1. Li4Cr3CoO8 (P2): PBE+U unit cell volume (Z = 1) 142.6 Å³
2. IrW (Cmmm, #65): PBEsol unit cell volume (Z = 4) 119.3 Å³
3. Re2VTi (Fm-3m, #225): r²SCAN unit cell volume 229.1 Å³, number of atoms in the cell 16
4. Sc3As2Se (Immm, #71): HSE06 unit cell volume (12 atoms) 243.7 Å³, volume per atom 20.31 Å³
5. ZnZrSc2 (P4/mmm, #123): r²SCAN unit cell volume (Z = 1) 84.80 Å³
6. YLiSSe (R3m, #160): PBEsol unit cell volume (hexagonal axes) 250.7 Å³, number of atoms in the cell 12
7. Sn2Cu3KO6 (C2/m, #12): r²SCAN unit cell volume (Z = 2) 339.8 Å³, volume per atom 14.16 Å³
8. Al2GaInP4 (P3m1, #156): PBEsol unit cell volume 172.3 Å³, number of formula units Z 1
9. PbFCl-type LaSeF (P4/nmm, #129): r²SCAN unit cell volume (6 atoms) 123.9 Å³
10. ordered Ga0.5In0.5P (P3m1, #156): PBEsol unit cell volume 90.89 Å³, number of atoms in the cell 4, volume per atom 22.72 Å³
11. ZrAg2TeO6 (R3, #146): r²SCAN unit cell volume (hexagonal axes) 418.5 Å³, number of atoms in the cell 30
12. GaNiTa (Cmcm, #63): MACE-MPA-0 (machine-learned potential) unit cell volume (12 atoms) 174.0 Å³, volume per atom 14.50 Å³